Within HSE06+D3, 1T-HfS₂ is found to have a unit cell volume of 63.87 Å³, a number of formula units Z of 1 and a volume per atom of 21.29 Å³.
Cd4 S5 Te1 Zn2 (C2) was studied in PET-MAD-S 1.6+D3(BJ) (machine-learned potential), where its cell volume V equals 582.6 Å³ and its number of formula units Z equals 2.
Ge (R3̄m) was studied in r2SCAN+rVV10, where its unit cell volume (hexagonal axes) equals 2102 Å³, its number of atoms in the cell equals 93 and its volume per atom equals 22.60 Å³.
Au3 In1 Sn1 (Pmmn) was studied in r2SCAN meta-GGA, where its volume of the unit cell (Z = 2) equals 212.6 Å³.
Al3InGa2As6 (P1) was studied in PET-OMat-S (machine-learned potential), where its unit-cell volume (Z = 2) equals 589.1 Å³ and its volume per atom equals 24.55 Å³.
Ag1 Cu3 Ti2 (P6̄m2) was studied in EAM (force field), where its unit cell volume (6 atoms) equals 90.93 Å³ and its volume per atom equals 15.16 Å³.
Sn3Te2Cl2 (C2/m) was studied in r2SCAN+rVV10, where its unit-cell volume (14 atoms) equals 436.2 Å³.
Within AM05, Pt (Fm-3m) is found to have a unit cell volume (4 atoms) of 59.43 Å³.